Computed values

- AgAu<sub>4</sub> (space group #87): hybrid DFT (HSE06) density of states within about 0.2 eV of the Fermi energy 0.206 states/eV per atom
- W<sub>3</sub>V<sub>2</sub>Nb<sub>2</sub> (space group #12): DFT (r2SCAN) incompressibility 231 GPa
- NiHfAs2 (space group P4/nmm), (100) surface, 9.5 Å film: DFT (PBEsol) density of states within about 0.2 eV of the Fermi energy 0.702 states/eV per atom
- Pt<sub>3</sub>RhW<sub>2</sub> (space group #8): DFT (r2SCAN) calculated density 19.54 g cm⁻³, E<sub>compound</sub> − E<sub>competing</sub> phases 5 meV atom⁻¹, cohesive energy per atom 6.74 eV/atom, density of states at the Fermi energy 0.48 per eV per atom
- β-silver iodide (space group #186): r²SCAN+rVV10 shear modulus 4.0 GPa, modulus of elasticity 11.5 GPa, Poisson's coefficient ν 0.44, calculated density 5.63 g cm⁻³, bulk modulus of elasticity 32.1 GPa, universal anisotropy factor A<sub>U</sub> 0.41; vs experiment: shear modulus 4.4 GPa (β), Young's modulus 12 GPa (β), Poisson's ratio 0.4 (β), density 5.683 g/cm³ (α, hexagonal, 293 K), bulk modulus 24 GPa (β)
- Sn<sub>2</sub>Mg<sub>6</sub>Ge (space group #164): r²SCAN shifted to the HSE06 gap long-wavelength refractive index 3.86, electronic part of the relative permittivity (ε<sub>el</sub>) 14.9, index of refraction at 589 nm 5.37, birefringence in the long-wavelength limit 0.017, birefringence at 589 nm 0.237, direct absorption edge (α = 1 μm⁻¹) 1.36 eV
- AlGa<sub>2</sub>InAs<sub>4</sub> (space group #160): hybrid DFT (HSE06) theoretical smallest valence-to-conduction band gap at the same k-point 0.880 eV
- PdAg<sub>2</sub>TlBr<sub>8</sub> (space group #10): r²SCAN+rVV10 modulus of the Pd atomic spin moment with SO coupling 0.55 μ_B, total spin mag. moment incl. SO coupling 0.96 μB per formula unit